Simulation summary

We ran r²SCAN on Sc3Pd4Sn in P4/mmm and found that its worst-axis resistivity scaling figure of merit ρ_0 × λ is 16.2 ×10⁻¹⁶ Ω m².
We ran r²SCAN on NiPt3 in C2/m and found that its worst-axis resistivity scaling figure of merit ρ_0 × λ is 13.0 ×10⁻¹⁶ Ω m² and its current spin polarisation P is 9 %.